DFT results

r2SCAN gives Rh2LaGe2 (space group P4/nmm, No. 129) a ρλ figure of merit along the worst transport axis of 44.6 ×10⁻¹⁶ Ω m².